First-principles data

r²SCAN predicts that a (021)-oriented α-PbO2-type GeO₂ surface (O termination above O and Ge) has a change in distance of the outermost O atoms from the slab midplane on relaxation of 0.10 Å.